Calculated properties

Compound  Symmetry  Functional  Result
BaAg2TiS4  I222, orthorhombic  PET-OMat-S (machine-learned potential)  volume of the unit cell (Z = 2) 395.1 Å³; volume per atom 24.69 Å³
LaAgO  P4/nmm, tetragonal  HSE06 hybrid DFT  conventional cell volume 130.3 Å³; number of formula units Z 2
Sc2PS  R-3m  r2SCAN meta-GGA  unit-cell volume (hexagonal axes, Z = 3) 219.6 Å³
Mg2Cu  Fm-3m, cubic  EAM (force field)  cell volume V 270.4 Å³; number of formula units Z 4